CsNaSe (#216) by PET-OMAD-S (machine-learned potential) → volume of the conventional unit cell 464.9 Å³, number of atoms in the cell 12
ZrNb₃ (#223) by DFT (r2SCAN) → volume of the conventional unit cell 155.9 Å³, number of formula units Z 2